Simulation summary

Formula, Space group, Method, Remark, ΔE_mix vs. Cmc21 As₂OS₂ and Cmc21 Sb₂OS₂ [meV per atom]
monoclinic AsO₂S₄Sb₃, "Cm, monoclinic", HSE06+D3(BJ), doubtful: it includes the strain energy of another functional's geometry, 12.20